DFT results

Compound & Space group & System & observed & Method & Remark & Result \\
\hline
La4Au3O4Cl & Amm2 & - & - & hybrid DFT (HSE06) & - & theoretical least direct gap 2.02 eV; theoretical band gap with spin-orbit coupling 1.35 eV; theoretical least direct gap with spin-orbit coupling 1.93 eV \\
VAlO$_{4}$ & C2/m & $\mathrm{Al_{V}}$ & - & r²SCAN with HSE06 band edges & - & unpaired electrons (charge +1) 1; unpaired electrons (charge -1) 1; unpaired electrons (charge -2) 0.00 \\
CsRuS$_{2}$O$_{8}$ & R$\bar{3}$ & - & - & DFT (r2SCAN) & - & mean Bader basin volume (Cs) 36.4 Å³; mean Bader basin volume (Ru) 12.0 Å³; mean Bader basin volume (S) 3.6 Å³; mean Bader basin volume (O) 14.9 Å³ \\
AgCo$_{2}$La & P4/mmm & - & - & DFT (r2SCAN) & doubtful: the cells may be in different spin or electronic states, so their differences needn't come from the stated change & density of states within about 0.2 eV of the Fermi level 0.674 states/eV per atom; spin polarisation near the Fermi level -77.13 %; largest spin moment on one atom 1.189 μB \\
Zn$_{3}$Pd & Pmmn & - & - & DFT (r2SCAN) & - & formation energy -0.36 eV/atom \\
LaInRb$_{2}$S$_{4}$ & P2/m & - & - & DFT (r2SCAN) & - & static dielectric constant 15.3 \\
stenonite (Sr$_{2}$AlCO$_{3}$F$_{5}$) & - & - & - & DFT (r2SCAN) & without LO-TO splitting & highest zone-center phonon frequency 1541 cm-1 \\
ThS & Fm$\bar{3}$m & - & band gap 0 eV (a metal, no gap) & DFT (r2SCAN) & - & theoretical band gap 0.00 eV \\
ThLa$_{2}$PN$_{5}$ & I4/mcm & - & - & r²SCAN shifted to the HSE06 gap & - & theoretical onset above band gap 0.29 eV; onset of direct absorption at 10 per μm 3.24 eV; direct absorption at 589 nm 0.00 per μm; efficiency of an ideal solar cell 0.5 μm thick by direct absorption 12.2 % \\
K4In3RuO8 & R-3m & - & - & hybrid DFT (HSE06) & - & sizes of the largest moments within atomic spheres (Ru) 0.69 μB \\
BiBaO$_{3}$ & C2/m & - & - & DFT (r2SCAN) & - & interband ε2 (0.5 eV) 0.04; interband ε2 (0.75 eV) 1.7; interband ε2 (1 eV) 2.4; interband ε2 (1.25 eV) 2.7; interband ε2 (1.5 eV) 4.2; interband ε2 (2 eV) 4.3 \\
monoclinic Ti$_{3}$Bi$_{4}$O$_{12}$ & - & - & - & DFT (r2SCAN) & - & bulk modulus 84 GPa \\
TaIrO$_{4}$ (110) surface & P$\bar{4}$2$_{1}$m & - & - & DFT (r2SCAN) & - & surface ionization energy 5.79 eV \\
α-quartz GeO$_{2}$ & P3$_{1}$21 & $\mathrm{Cl_{O}}$, Δμ at the growth limit of lowest defect ΔH$_{f}$ & - & r²SCAN with HSE06 band edges & - & formation energy with Fermi level at valence band top (charge -1) 6.95 eV \\
Ca$_{5}$Si$_{3}$ (103) surface & I4/mcm & - & - & DFT (r2SCAN) & - & surface energy 0.92 J/m2 \\
Sc5Zr4Zn & P4/mmm & - & - & DFT (r2SCAN) & - & mean Bader basin volume (Sc) 14.5 Å³; mean Bader basin volume (Zr) 32.3 Å³; mean Bader basin volume (Zn) 25.6 Å³ \\